First-principles data

Task: estimate the DFT (PBE) result for 1T-TaSe2 in P-3m1.
Answer: total spin moment 0.00 μB per formula unit

Task: estimate the r2SCAN meta-GGA result for Fe₂SnGe in P2₁.
Answer: total magnetic moment 0.00 μB/formula unit

Task: estimate the r2SCAN meta-GGA result for TiNiSi-type NbOsSi.
Answer: magnetic moment 0.00 μB/formula unit

Q: What does r2SCAN meta-GGA give for RbCu₂Ga₃O₆ in R-3m?
A: The total spin moment is 0.00 μB per formula unit.

Q: What does PBE+U give for EuFeC₄ in Pbam (remark: another spin order may be lower)?
A: The net moment per formula unit is 4.88 μB.

Task: estimate the r2SCAN+rVV10 result for Hf₂O₃Se in P2₁.
Answer: total spin moment per formula unit 0.00 μB

Task: estimate the r2SCAN meta-GGA result for Nb₄MnSi₃ in I4/mcm.
Answer: net magnetic moment 0.00 μB per formula unit

Q: What does r2SCAN meta-GGA give for SrCl2 in P42/mnm?
A: The magnetic moment is 0.00 μB/formula unit.

Task: estimate the r2SCAN meta-GGA result for LaAgPd₅ThS₈ in Pmmm.
Answer: net moment 0.00 μB/formula unit

Task: estimate the r2SCAN meta-GGA result for TiCo6Sn6 in P6/mmm (remark: other calculations of this phase find no net moment).
Answer: net moment per formula unit 8.72 μB

Task: estimate the r2SCAN meta-GGA result for L12 PtCu₃.
Answer: total magnetization 0.00 μB per formula unit

Task: estimate the DFT-LDA result for CsCrP₂Te₇ in C2 (remark: another spin order may be lower).
Answer: magnetic moment per formula unit 3.00 μB

Q: What does r2SCAN meta-GGA give for NaMnAsPO7 in P1?
A: The net moment is 0.00 μB/formula unit.

Task: estimate the WC result for FeRu₂ in I4/mmm.
Answer: magnetic moment 0.00 μB per formula unit

Task: estimate the rev-vdW-DF2 result for brucite-type MnH₂O₂ (remark: not the ground state).
Answer: total magnetization per formula unit 5.0 μ_B

Q: What does r2SCAN+U give for BaNiTiO4 in P-1?
A: The magnetic moment is 0.00 μB/formula unit.